Calculated properties

GaTiSc (P4/nmm) was studied in DFT-r2SCAN, where its bandwidth of hyperbolic dispersion equals 0.00 eV and its average imaginary part of the interband relative permittivity (800–2500 nm) equals 32.